Simulation summary

DFT (r2SCAN) predicts that Rb2NiP2 in #63 has a unit cell volume (20 atoms) of 538.6 Å³.